Compound, Symmetry, System, Functional, Remark, Result
Sr4Se3S, R-3m, interstitial H, HSE, -, E(1-/1+) - E_VBM 1.85 eV; E_CBM - E(1-/1+) 1.25 eV
Sr2MgTaO6, Fm-3m, -, r²SCAN, -, O atomic magnetic moment μ(O) 0.17 Bohr magnetons
BaSn2S3, C2/c, -, r²SCAN+rVV10, -, effective mass of electrons 0.35 m_0
orthorhombic Sb2Se3, Pnma, -3% biaxial strain in the (010) plane, r²SCAN+D3(BJ), doubtful, strain energy 7.585 meV/atom
TiCo4Pt, F-43m, -, GGA-PBEsol, -, ΔHf -0.3 eV atom⁻¹
"gallium phosphide (100) on lanthanum nitride (100), lattice match 2", -, -, r²SCAN+rVV10, -, work of separation 2.14 J/m²; shortest film–substrate distance 1.73 Å; interface dipole barrier 3.95 eV
La3Mg4Ni4, Immm, -, r²SCAN, -, worst-axis resistivity scaling figure of merit ρ0 × λ 25.1 ×10⁻¹⁶ Ω m²
Tb5Rh4Ge10, P4/mbm, -, r²SCAN, -, number of electrons in occupied 4p states per Ge atom 2.7; normalized first moment of the occupied Ge 4p projected density of states about EF -3.12 eV
amorphous Al61Ca17B14Si8 oxide, -, -, r²SCAN+rVV10, a learned potential made the glass, electronic dielectric constant 2.66; zero-frequency dielectric constant 7.88
junction between lead metastannate and silver tantalate grown on KNb0.5Sb0.5O3(001), -, -, a dielectric-dependent hybrid+SOC, this method failed a lab check: barrier for electrons, band offset CBM(AgTaO3) − CBM(PbSnO3) 0.154 eV
Sc2MgZn8, Immm, -, r²SCAN, -, imaginary part of the dielectric constant due to interband transitions at 0.5 eV 92; imaginary part of the dielectric constant due to interband transitions at 0.75 eV 62; imaginary part of the dielectric constant due to interband transitions at 1 eV 45; imaginary part of the dielectric constant due to interband transitions at 1.25 eV 36; imaginary part of the dielectric constant due to interband transitions at 1.5 eV 37; imaginary part of the dielectric constant due to interband transitions at 2 eV 22
MoC, I41md, -, r²SCAN, -, shear modulus μ 258.8 GPa; modulus of elasticity 629 GPa
In2HfS3, P2_1/m, electrons in the conduction band, HSE06+SOC, -, (S²σ/τ)_max at T = 300 K 7.4 ×10¹⁰ W/(m K² s); (S²σ/τ)_max at T = 600 K 22 ×10¹⁰ W/(m K² s); (S²σ/τ)_max at T = 900 K 39 ×10¹⁰ W/(m K² s)
MgIn2SnAs4, I-42m, -, r²SCAN+rVV10, -, ΔHf -0.4 eV atom⁻¹
LiNbO2, R3m, -, r²SCAN, -, rms vibrational amplitude of lithium along a single axis at T = 298 K 0.120 Å; rms vibrational amplitude of niobium along a single axis at T = 298 K 0.048 Å; rms vibrational amplitude of oxygen along a single axis at T = 298 K 0.065 Å
Zr8Ni21, P-1, -, r²SCAN, -, worst-axis resistivity scaling figure of merit ρ0 × λ 32.5 ×10⁻¹⁶ Ω m²